Calculated properties

We ran GGA-PBEsol on CaTeO4 (space group I41/a) and found that its shear modulus (Hill average) is 31.43 GPa, its Young's modulus (Hill average) is 83.92 GPa, its elastic constant C11 is 158.0 GPa, its elastic constant C12 is 78.62 GPa and its elastic constant C13 is 43.50 GPa.

When ZrMn2Ge2 (space group I4/mmm) is calculated with r²SCAN, the reflectance (450 nm) is 45 %, the reflectance (550 nm) is 50 %, the reflectance (633 nm) is 51 % and the reflectance (650 nm) is 51 %.

We ran r²SCAN on TiZn2Ge (space group P4/mmm) and found that its shear modulus is 70 GPa and its Young's modulus is 176 GPa.

When In7GaP8 (space group F-43m) is calculated with r2SCAN+rVV10, the volume is 25 Å³/atom.

When LuBiAlTe3 (space group P-3m1) is calculated with optB88-vdW, the density is 6.39 g/cm³, the energy above competing phases is 52 meV/atom and the states at Fermi level is 0.01 per eV per atom.

We ran r²SCAN on PrCoGe3 (space group I4mm) and found that its states at the Fermi level is 0.34 per eV per atom.

We ran r2SCAN+rVV10 on melt-quenched amorphous Si0.535C0.296N0.169:H (29 at.% H, density 2.510 g/cm³) (remark: a learned potential made the glass) and found that its Cahill-Pohl minimum thermal conductivity at 300 K is 1.6 W/(m K), its Cahill-Pohl minimum thermal conductivity at high temperature is 2.4 W/(m K), its longitudinal speed of sound is 9.19 km/s and its transverse speed of sound is 5.56 km/s.

We ran HSE06 with spin–orbit coupling on conduction-band electrons in Sb2AsSe2 (space group C2/m) and found that its highest power factor over relaxation time (with a coefficient of at least 100 microvolt per K, 300 K) is 5.2 ×10¹⁰ W/(m K² s) and its highest power factor over relaxation time (with a coefficient of at least 100 microvolt per K, 600 K) is 19 ×10¹⁰ W/(m K² s).